Computed values

We ran r2SCAN on Er2RuZn3 (R-3m) and found that its volume of the conventional unit cell (hexagonal axes) is 316.8 Å³ and its number of atoms in the cell is 18.

We ran rVV10 on ThO2 (Fm-3m) and found that its volume of the conventional unit cell (Z = 4) is 181.2 Å³.

When Nb2Pd3 (Immm) is calculated with MACE-MPA-0 (machine-learned potential), the volume of the conventional unit cell (10 atoms) is 161.1 Å³.

When TiHfTaGe6 (P2) is calculated with HSE06, the volume of the conventional unit cell is 147.1 Å³ and the number of formula units Z is 1.

We ran PBE on MgCd3HgTe5 (Imm2) and found that its volume of the conventional unit cell is 720.0 Å³ and its number of formula units Z is 2.

We ran revTPSS on Hf<sub>2</sub>CrAg intermetallic (P4/mmm) and found that its volume of the conventional unit cell (4 atoms) is 70.14 Å³.

When CoRh (Pnma) is calculated with r2SCAN+rVV10, the volume of the conventional unit cell (Z = 4) is 99.66 Å³.

We ran PBEsol on Mg3Sc2O6 (R3m) and found that its volume of the conventional unit cell (hexagonal axes) is 399.6 Å³ and its number of formula units Z is 3.

We ran r2SCAN50 on cesium ytterbium chloride (Cs<sub>2</sub>YbCl<sub>4</sub>) (I4/mmm) and found that its volume of the conventional unit cell is 508.7 Å³ and its number of atoms in the cell is 14.

When cubic GeS (Fm-3m) is calculated with SCAN, the volume of the conventional unit cell is 157.0 Å³ and the number of atoms in the cell is 8.

We ran r2SCAN+rVV10 on Mn(NH3)S (P21/m) and found that its volume of the conventional unit cell is 158.4 Å³, its number of formula units Z is 2 and its volume per atom is 13.20 Å³.

When TaNbO5 (P21/m) is calculated with PBEsol, the volume of the conventional unit cell (14 atoms) is 193.6 Å³.

When pure-silica zeolite RHO (SiO<sub>2</sub>) is calculated with r2SCAN, the volume of the conventional unit cell is 3312 Å³ and the number of formula units Z is 48.

We ran PBEsol on Rb<sub>4</sub>Pt<sub>2</sub>S<sub>2</sub>TeSe (Cm) and found that its volume of the conventional unit cell is 570.8 Å³ and its number of formula units Z is 2.

When Zr3Co2RuSb3 (I-4m2) is calculated with LDA, the volume of the conventional unit cell is 334.8 Å³ and the number of atoms in the cell is 18.

When Pt4GeSi (P4/mmm) is calculated with HSE06, the volume of the conventional unit cell is 95.57 Å³ and the number of atoms in the cell is 6.

We ran OFR2 on PtPdNiGa intermetallic (Pmmm) and found that its volume of the conventional unit cell (Z = 1) is 53.74 Å³ and its volume per atom is 13.44 Å³.

We ran r2SCAN on gold tin fluoride (AuSnF<sub>8</sub>) (Cm) and found that its volume of the conventional unit cell is 723.6 Å³, its number of formula units Z is 4 and its volume per atom is 18.09 Å³.

When AcFeSbO<sub>6</sub> (P-31c) is calculated with r2SCAN+U, the volume of the conventional unit cell (18 atoms) is 253.4 Å³.

We ran r2SCAN on β-BeO and found that its volume of the conventional unit cell (Z = 4) is 57.10 Å³ and its volume per atom is 7.137 Å³.

We ran r2SCAN on Au<sub>2</sub>CdGeSe<sub>4</sub> (Amm2) and found that its volume of the conventional unit cell is 422.3 Å³, its number of formula units Z is 2 and its volume per atom is 26.39 Å³.

When K<sub>2</sub>PdClBr<sub>3</sub> (Amm2) is calculated with BLYP, the volume of the conventional unit cell (Z = 2) is 507.4 Å³.

When Al3P2As (P3m1) is calculated with r2SCAN+D3(BJ)-ATM, the volume of the conventional unit cell is 126.5 Å³ and the number of atoms in the cell is 6.

We ran LDA on zirconium tantalum silicide (Zr<sub>5</sub>TaSi<sub>4</sub>) (P4/m) and found that its volume of the conventional unit cell (10 atoms) is 174.3 Å³.

We ran r2SCAN on MgPd<sub>4</sub>Au<sub>4</sub> intermetallic (I4/mmm) and found that its volume of the conventional unit cell is 290.2 Å³ and its number of formula units Z is 2.

When TaSiO<sub>4</sub> (P2<sub>1</sub>) is calculated with r2SCAN, the volume of the conventional unit cell (48 atoms) is 604.3 Å³ and the volume per atom is 12.59 Å³.

We ran PBEsol on L12 Pt3Sn (Pm-3m) and found that its volume of the conventional unit cell (4 atoms) is 64.29 Å³.

When ScSiGe (Cmcm) is calculated with SOGGA, the volume of the conventional unit cell (12 atoms) is 203.5 Å³.

We ran r2SCAN on Sr5Bi3 (P63/mcm) and found that its volume of the conventional unit cell is 618.2 Å³, its number of atoms in the cell is 16 and its volume per atom is 38.64 Å³.

When In<sub>5</sub>P<sub>4</sub>Sb (Cm) is calculated with N12, the volume of the conventional unit cell is 532.8 Å³, the number of formula units Z is 2 and the volume per atom is 26.64 Å³.

We ran r2SCAN on zinc indium oxide (Zn<sub>3</sub>In<sub>2</sub>O<sub>4</sub>) (R-3m) and found that its volume of the conventional unit cell (hexagonal axes) is 1538 Å³, its number of formula units Z is 12 and its volume per atom is 14.24 Å³.

We ran r2SCAN on magnesium ruthenium oxide (Mg<sub>2</sub>RuO<sub>4</sub>) (P4<sub>1</sub>22) and found that its volume of the conventional unit cell (Z = 4) is 303.0 Å³.